Calculated properties

Within r2SCAN+rVV10, LiTlAl2Te4 [I422] is found to have a cell volume of 467.5 Å³ and a number of atoms in the cell of 16.
B2 LaMg [Pm-3m] was studied in PET-MAD-S 1.6 (machine-learned potential), where its unit cell volume equals 63.15 Å³ and its number of atoms in the cell equals 2.
Hf₃ZrO₈ [Pm] was studied in r2SCAN, where its unit cell volume (12 atoms) equals 118.3 Å³.
Sr₄Ni₃PdSe₈ [C2/m] was studied in r2SCAN, where its cell volume V (32 atoms) equals 798.4 Å³.